Hf$_{2}$PdSb$_{3}$ (P$\bar{4}$m2) by PBEsol + spin-orbit coupling -> plasma energy (a) 4.4 eV, plasma energy (c) 1.7 eV